{"compound": "LiFeF4", "space_group": "I41/a", "method": "r2SCAN+U", "formation energy [eV/atom]": -2.75}
{"compound": "rhombohedral MnCl (manganese(I) chloride)", "space_group": "R-3m, no. 166", "method": "r2SCAN", "net magnetic moment [μB/atom]": 0.00}
{"compound": "half-Heusler LuNiSb", "space_group": "F-43m, no. 216", "method": "r2SCAN", "calculated least direct gap [eV]": 1.28}
{"compound": "trigonal Au-Cu-Al compound AuCuAl2", "space_group": "P3m1, no. 156", "method": "PET-MAD-S 1.6 (machine-learned potential)", "lowest optical phonon at the zone centre (negative if imaginary) [cm⁻¹]": 77.65}
{"compound": "wurtzite Si0.5Ge0.5", "system": "biaxially strained by +1.2% in the (0001) plane", "method": "PBEsol", "bulk modulus [GPa]": 74}
{"compound": "N3Cl", "space_group": "Cmc21", "method": "r2SCAN+D4", "formation energy [eV/atom]": 0.73}
{"compound": "LiPO3", "space_group": "R3c", "method": "r2SCAN", "formation energy [eV/atom]": -1.99, "observed": "LiPO3 (monoclinic, P2/c): formation enthalpy = -1254.8 kJ/mol (298 K)"}
{"compound": "orthorhombic NaHS (sodium bisulfide)", "space_group": "Ama2, no. 40", "method": "r2SCAN", "net magnetic moment [μB/atom]": 0.00}